DFT results

## orthorhombic K$_{2}$NiSb$_{2}$ (Cmcm)
r²SCAN results
volume of the unit cell: 625.2 Å³
number of atoms in the cell: 20

## tetragonal ClFRb (I4/mmm)
r²SCAN results
cell volume V (12 atoms): 296.7 Å³

## tetragonal AgBr$_{4}$CuRb (P4$_{2}$/mmc)
PET-OMat-S (machine-learned potential) results
volume of the conventional unit cell (14 atoms): 517.8 Å³
volume per atom: 36.99 Å³

## orthorhombic Al$_{5}$BaZn$_{2}$ (Immm)
r²SCAN results
unit cell volume: 318.9 Å³
number of atoms in the cell: 16

## orthorhombic NiP$_{2}$ (nickel diphosphide) (Pnnm)
mBEEF results
unit cell volume: 80.57 Å³
number of formula units Z: 2
volume per atom: 13.43 Å³

## beta-pyrochlore CsO$_{6}$W$_{2}$
MACE-MPA-0 (machine-learned potential) results
unit cell volume: 1172 Å³
number of formula units Z: 8

## MgAlAsO (Pca21)
r²SCAN results
unit cell volume: 266.0 Å³
number of formula units Z: 4
volume per atom: 16.63 Å³

## tetragonal Al$_{3}$Ni$_{2}$ (I4/mmm)
PET-OMat-S (machine-learned potential) results
unit cell volume: 127.7 Å³
number of formula units Z: 2

## tetragonal FeSb$_{2}$ (iron diantimonide) (I4/mcm)
r2SCAN+rVV10 results
unit cell volume: 242.8 Å³
number of atoms in the cell: 12
volume per atom: 20.23 Å³

## rutile ruthenium(IV) oxide
GGA-PBE results
unit cell volume (6 atoms): 63.93 Å³

## tetragonal CdRhSi$_{2}$ (P4/nmm)
GGA-PBEsol results
volume of the unit cell: 125.9 Å³
number of formula units Z: 2

## B2 quicklime
r²SCAN results
cell volume V (2 atoms): 24.46 Å³
volume per atom: 12.23 Å³

## rhombohedral BTb$_{2}$ (R$\bar{3}$m)
SevenNet-l3i5 (machine-learned potential) results
remark: doubtful: it relaxed to a cell whose proportions differ from the given one's by over 8%
volume of the unit cell (hexagonal axes, 9 atoms): 225.0 Å³
volume per atom: 25.00 Å³

## O3-NaScO2 (R-3m)
r²SCAN results
unit-cell volume (hexagonal axes, 12 atoms): 140.1 Å³

## Ba2LaBO5 (I4/mcm)
HSE results
conventional cell volume: 509.4 Å³
number of formula units Z: 4
volume per atom: 14.15 Å³

## triclinic Cu$_{2}$HgS$_{2}$SiTe$_{2}$ (P1)
HSE results
volume of the unit cell (8 atoms): 188.3 Å³

## rhombohedral Ga$_{5}$P$_{3}$Sb$_{2}$ (R3m)
r²SCAN results
unit cell volume (hexagonal axes): 705.9 Å³
number of formula units Z: 3
volume per atom: 23.53 Å³

## monoclinic ordered Sn$_{0.25}$Si$_{0.75}$ (C2/m)
MACE-MPA-0 (machine-learned potential) results
unit cell volume: 381.5 Å³
number of atoms in the cell: 16
volume per atom: 23.85 Å³

## tetragonal Ag$_{2}$BaGe$_{2}$ (I4/mmm)
rev-vdW-DF2 results
conventional cell volume (Z = 2): 237.0 Å³

## rhombohedral BZr$_{2}$ (R$\bar{3}$m)
r²SCAN results
cell volume V (hexagonal axes, 18 atoms): 306.5 Å³

## tetragonal CoW$_{2}$ (I4/mcm)
GGA-PBEsol results
unit cell volume (Z = 4): 165.8 Å³
volume per atom: 13.81 Å³

## monoclinic F$_{3}$O$_{3}$V$_{2}$ (C2)
r2SCAN+U results
unit cell volume: 387.8 Å³
number of atoms in the cell: 32

## GaP (P63/mmc)
DFT-LDA results
unit cell volume: 94.16 Å³
number of formula units Z: 2
volume per atom: 23.54 Å³

## tetragonal AsGa$_{5}$P$_{2}$Sb$_{2}$ (I$\bar{4}$m2)
r²SCAN results
volume of the unit cell: 479.5 Å³
number of formula units Z: 2